Computed values

DFT-PBEsol run on Pb3BaTe4 (Cmmm, No. 65) finished: unit cell volume = 569.0 Å³, number of atoms in the cell = 16, volume per atom = 35.56 Å³